{"compound": "AlGa₂N₄Y", "space_group": "Pm", "method": "r2SCAN meta-GGA", "cell volume V [Å³]": 101.2, "number of formula units Z": 1, "volume per atom [Å³]": 12.65}
{"compound": "SrPtSb-type AsBaPt", "method": "OFR2", "cell volume (Z = 1) [Å³]": 76.12}
{"compound": "AuCr₃", "space_group": "Pm3̄n", "method": "DFT (PBEsol)", "unit cell volume (Z = 2) [Å³]": 101.3}
{"compound": "HgO₆Ta₂", "space_group": "Imm2", "method": "AM05", "conventional cell volume [Å³]": 235.6, "number of formula units Z": 2}
{"compound": "K2NaLaF6", "space_group": "P4/mcc", "method": "BLYP+D3", "cell volume (Z = 2) [Å³]": 377.6, "volume per atom [Å³]": 18.88}
{"compound": "MoSi₂Ti", "space_group": "Pmn2₁", "method": "SevenNet-0 (machine-learned potential)", "cell volume (8 atoms) [Å³]": 114.8, "volume per atom [Å³]": 14.36}
{"compound": "molybdenum", "space_group": "Fd3̄m", "method": "DFT (PBEsol)", "unit cell volume (24 atoms) [Å³]": 382.8}
{"compound": "ordered Mg₀.₅Zn₀.₅BeSe₀.₅S₁.₅", "space_group": "Cm", "method": "DFT (PBEsol)", "volume of the conventional unit cell [Å³]": 288.3, "number of atoms in the cell": 16}
{"compound": "tungsten(VI) oxide", "space_group": "Pbcm", "method": "DFT (PBEsol)", "conventional cell volume (16 atoms) [Å³]": 222.4}
{"compound": "PZO", "space_group": "P4mm", "method": "DFT (PBEsol)", "unit cell volume [Å³]": 72.00, "number of formula units Z": 1}
{"compound": "AgAuBe₆₈", "space_group": "P6̄", "method": "r2SCAN meta-GGA", "unit-cell volume (Z = 1) [Å³]": 578.9}
{"compound": "AlSe₄Ta", "space_group": "P6̄m2", "method": "optB88-vdW", "conventional cell volume (12 atoms) [Å³]": 269.9}
{"compound": "PdNiCu2", "space_group": "R-3m", "method": "EAM (force field)", "cell volume V (hexagonal axes, 12 atoms) [Å³]": 151.0}
{"compound": "Ti5VCN5", "space_group": "P3m1", "method": "HSE03", "unit cell volume [Å³]": 111.3, "number of atoms in the cell": 12, "volume per atom [Å³]": 9.277}
{"compound": "B₄NbV", "space_group": "P6/mmm", "method": "r2SCAN meta-GGA", "conventional cell volume [Å³]": 51.00, "number of atoms in the cell": 6}
{"compound": "B₇NP₆", "space_group": "R3m", "method": "DFT (PBEsol)", "unit-cell volume (hexagonal axes, Z = 3) [Å³]": 452.9, "volume per atom [Å³]": 10.78}
{"compound": "BaNiS₂", "space_group": "P4/nmm", "method": "DFT (PBEsol)", "unit cell volume (8 atoms) [Å³]": 164.9, "volume per atom [Å³]": 20.61}
{"compound": "AlBGaInSb₄", "space_group": "Pm", "method": "PET-OMat-S (machine-learned potential)", "unit-cell volume [Å³]": 227.8, "number of formula units Z": 1}
{"compound": "O₅Sc₂Sr₂", "space_group": "C2/m", "method": "r2SCAN meta-GGA", "volume of the unit cell (18 atoms) [Å³]": 265.5, "volume per atom [Å³]": 14.75}
{"compound": "HfZr2Au", "space_group": "P4/mmm", "method": "DFT (PBEsol)", "volume of the unit cell [Å³]": 82.28, "number of atoms in the cell": 4}
{"compound": "LaP₂PdRh", "space_group": "P4/nmm", "method": "PET-OMAD-S (machine-learned potential)", "cell volume V [Å³]": 170.4, "number of atoms in the cell": 10}
{"compound": "Ca2Cu2Ga", "space_group": "C2/c", "method": "r2SCAN meta-GGA", "volume of the unit cell [Å³]": 408.9, "number of formula units Z": 4}
{"compound": "Au2Zn3", "space_group": "P-3m1", "method": "SOGGA", "unit cell volume [Å³]": 83.53, "number of atoms in the cell": 5}
{"compound": "SnSi2", "space_group": "I4/mmm", "method": "GFN1-xTB (tight binding)", "unit-cell volume [Å³]": 100.4, "number of atoms in the cell": 6, "volume per atom [Å³]": 16.74}
{"compound": "Ba₃HfO₉Sn₂", "space_group": "P3̄m1", "method": "SevenNet-l3i5 (machine-learned potential)", "unit cell volume (Z = 1) [Å³]": 220.8}
{"compound": "Al₅CoCu", "space_group": "Cm", "method": "SevenNet-l3i5 (machine-learned potential)", "unit cell volume [Å³]": 200.4, "number of formula units Z": 2}
{"compound": "Cs₂Pa₃RbS₈", "space_group": "P1", "method": "r²SCAN+rVV10", "volume of the conventional unit cell [Å³]": 481.0, "number of formula units Z": 1}
{"compound": "B₂CoFe", "space_group": "Imm2", "method": "r2SCAN meta-GGA", "unit cell volume [Å³]": 66.78, "number of formula units Z": 2}
{"compound": "Ti5Si2C3", "space_group": "R-3m", "method": "r2SCAN meta-GGA", "volume of the conventional unit cell (hexagonal axes) [Å³]": 370.5, "number of formula units Z": 3, "volume per atom [Å³]": 12.35}
{"compound": "CoMoTi₃V₃", "space_group": "R3̄", "method": "MACE-MPA-0 (machine-learned potential)", "unit cell volume (hexagonal axes) [Å³]": 682.5, "number of formula units Z": 6}
{"compound": "MnPtSe3S", "space_group": "Pm", "method": "SCAN+rVV10", "remark": "doubtful: the cell isn't fully relaxed", "cell volume V (6 atoms) [Å³]": 124.8}
{"compound": "Ba3HfZr2O9", "space_group": "Cmmm", "method": "DFT (PBE)", "conventional cell volume [Å³]": 452.3, "number of formula units Z": 2}